{"formula": "B21C2", "sg": "C2/m, monoclinic", "xc": "hybrid DFT (HSE06)", "calculated bandgap energy [eV]": 1.66}
{"formula": "Pb3Fe2Mn4Ge3", "sg": "Pmmm, orthorhombic", "case": "1/1 SL", "xc": "MGGAC", "calculated bandgap energy [eV]": 0.00}
{"formula": "monoclinic barium orthotitanate", "case": "substitutional Nb impurity at the Ti site", "xc": "hybrid DFT (HSE06)", "trap level Et − Ev (+1/0) [eV]": 4.61, "trap depth Ec − Et (+1/0) [eV]": 1.16, "trap level Et − Ev (0/−1) [eV]": 4.76, "trap depth Ec − Et (0/−1) [eV]": 1.00, "trap level Et − Ev (−1/−2) [eV]": 5.55, "trap depth Ec − Et (−1/−2) [eV]": 0.21}
{"formula": "AuPO4", "sg": "C2/c", "xc": "hybrid DFT (HSE06)", "calculated min. direct gap [eV]": 3.56, "calculated Eg (with SOC) [eV]": 3.64, "calculated direct band gap with SOC [eV]": 3.64}
{"formula": "Al4Pd2IrLa", "sg": "R-3m, rhombohedral", "xc": "DFT (r2SCAN)", "mean Bader atomic volume of lanthanum [Å³]": 25.4, "mean Bader atomic volume of iridium [Å³]": 26.7, "mean Bader atomic volume of palladium [Å³]": 25.9, "mean Bader atomic volume of aluminum [Å³]": 10.3}
{"formula": "CrAsO4", "sg": "Cmmm", "xc": "r²SCAN+U", "Pugh's ratio B/G": 1.75, "vl [km/s]": 8.74, "transverse wave speed cT [km/s]": 4.98, "average sound velocity [km/s]": 5.53, "characteristic Debye temperature Θ [K]": 777, "minimum phonon thermal conductivity [W m⁻¹ K⁻¹]": 2.3}
{"formula": "Mn4NiO8", "sg": "C2/m, monoclinic", "case": "(100)-oriented surface, terminated by 2 O, with Mn beneath, from the bulk band edges", "xc": "r²SCAN+U", "VBM depth below vacuum [eV]": 6.53}
{"formula": "TlVSbI6", "sg": "P312", "xc": "r²SCAN+U+rVV10", "formation energy relative to the convex hull [meV atom⁻¹]": 48, "ρ_calc [g/cc]": 5.17, "formation energy with SOC [eV/atom]": -0.508}
{"formula": "strontium cyanamide", "sg": "Pnnm, orthorhombic", "xc": "DD-r²SCANH with spin-orbit coupling", "calculated bandgap energy [eV]": 6.12}
{"formula": "La3SiCl3", "sg": "I4132, cubic", "case": "(100)-oriented surface", "xc": "DFT (r2SCAN)", "work function Φ [eV]": 2.44}
{"formula": "BiBaBSe4", "sg": "C2/m, monoclinic", "xc": "r²SCAN+rVV10", "formation energy [eV/atom]": -0.93}
{"formula": "TiAuF6", "sg": "P-1, triclinic", "xc": "hybrid DFT (HSE06)", "ε∞": 2.86, "refractive index n": 1.69, "birefringence Δn": 0.162, "electronic zero-frequency reflectivity R(0)": 0.066, "electronic polarisability [Å³ per formula unit]": 9.90}